{"compound": "HgGa4P4Se", "space_group": "R3m", "system": "(0001) biaxial strain, ε = +0.75%", "method": "PET-MAD-S 1.6 (machine-learned potential)", "softest optical mode frequency at q = 0 (negative if unstable) [cm⁻¹]": 24.98}
{"compound": "TlErS2", "space_group": "R-3m", "method": "r2SCAN+rVV10", "remark": "4f levels left out", "slope of Eg versus pressure [meV/GPa]": -15.1, "calculated derivative of the band gap with respect to ln V [eV]": 0.82, "bulk modulus [GPa]": 54.7}
{"compound": "theta-aluminium oxide", "system": "Al_i, at the chemical potential limit most favorable to the defect", "method": "r2SCAN with HSE06 band edges", "remark": "further charges may be stable", "formation energy with the Fermi level at midgap [eV]": 2.65}
{"compound": "MnFe3PtNi3", "space_group": "Cm", "system": "+1.2% shear strain between [010] and [001]", "method": "r2SCAN", "remark": "not the ground state", "density of states within about 0.2 eV of the Fermi energy [states/eV per atom]": 0.875, "degree of spin polarisation around EF [%]": -66.22, "largest on-site spin moment [μ_B]": 3.708}